First-principles data

## rhombohedral ClZr in R-3m, #166
r²SCAN results
mean in-plane plasma energy ħω_p from r²SCAN: 1.40 eV